Formula	Symmetry	Theory	Result
Hf5NbIn2	I4/mmm	r²SCAN	Hf–Hf nearest-neighbor distance 3.09 Å; shortest Hf–Nb bond length 3.09 Å; In–In nearest-neighbor distance 3.09 Å
ordered DySI0.5Br0.5	Pmm2	r2SCAN+rVV10	shortest Dy–S bond length 2.71 Å; shortest Dy–Br bond length 2.81 Å; shortest Dy–I bond length 3.02 Å
ScNb2Co9	R-3m	r²SCAN	Co–Co nearest-neighbor distance 2.37 Å; shortest Sc–Co bond length 2.75 Å; shortest Nb–Co bond length 2.76 Å
C19H15BBrNO2	P-1	r2SCAN+rVV10	shortest H–O bond length 0.99 Å; shortest C–H bond length 1.08 Å; shortest C–N bond length 1.34 Å; shortest B–O bond length 1.36 Å; C–C nearest-neighbor distance 1.37 Å; shortest C–Br bond length 1.91 Å
Cs2Ag3CeF12	C2	r²SCAN	shortest Ag–F bond length 2.07 Å; shortest Ce–F bond length 2.16 Å; shortest Cs–F bond length 3.04 Å
CaTa2N4	Cmcm	r²SCAN	shortest Ta–N bond length 1.97 Å; shortest Ca–N bond length 2.35 Å
LiCoN	Pnma	r²SCAN	shortest Co–N bond length 1.84 Å; shortest Li–N bond length 2.02 Å
Ba4Sb6O19	I23	r²SCAN	shortest Sb–O bond length 1.97 Å; shortest Ba–O bond length 2.51 Å
K2LiNp2S6	C2/m	r2SCAN+rVV10	shortest Np–S bond length 2.63 Å; shortest Li–S bond length 2.75 Å; shortest K–S bond length 3.16 Å
Pd3PtZn6	P21/m	r²SCAN	shortest Pt–Zn bond length 2.57 Å; shortest Pd–Zn bond length 2.59 Å; Zn–Zn nearest-neighbor distance 2.63 Å
BaMgGeS4	Fdd2	r2SCAN+rVV10	shortest Ge–S bond length 2.20 Å; shortest Mg–S bond length 2.40 Å; shortest Ba–S bond length 3.20 Å
Eu2MgNpO6	P-1	r²SCAN	shortest Mg–O bond length 2.05 Å; shortest Np–O bond length 2.08 Å; shortest Eu–O bond length 2.41 Å